Simulation summary

ordered Hf$_{0.5}$Ti$_{0.5}$Ru [P4/mmm] (compare: mixture) was studied in BEEF-vdW, where its E$_f$ (BEEF-vdW) equals -0.757 eV/atom, its standard deviation σ$_{BEEF}$ of the formation energy E$_f$ equals 0.054 eV/atom, its spread of ΔE = E − E(competing-phase mixture) equals 6 meV atom⁻¹ and its share of ensemble functionals that energetically favor it over the mixture of competing phases equals 0.0 %. Within BEEF-vdW, Zr$_2$OSe$_3$ [P$\bar{3}$m1] (compare: mixture) is found to have an E$_f$ (BEEF-vdW) of -1.829 eV/atom, a standard deviation σ$_{BEEF}$ of the formation energy E$_f$ of 0.138 eV/atom, a spread of ΔE = E − E(competing-phase mixture) of 9 meV atom⁻¹ and a share of ensemble functionals that energetically favor it over the mixture of competing phases of 0.0 %. ZnPt$_3$Y$_2$ [P6$_3$/mmc] (compare: mixture) was studied in BEEF-vdW, where its E$_f$ (BEEF-vdW) equals -1.021 eV/atom, its standard deviation σ$_{BEEF}$ of the formation energy E$_f$ equals 0.095 eV/atom, its spread of ΔE = E − E(competing-phase mixture) equals 55 meV atom⁻¹ and its share of ensemble functionals that energetically favor it over the mixture of competing phases equals 21 %.